a hydrogen-like model (on r2SCAN+rVV10's band mass) run on lead hafnium oxide PbHfO3 [No. 55], oxygen-site fluorine (remark: a hydrogen-like estimate) finished: impurity donor depth below the bottom of the conduction band with the HSE06 hybrid functional = 0.00 eV, HSE06-calculated depth ΔE of the deepest defect level from the closer of Ec and Ev = 0.00 eV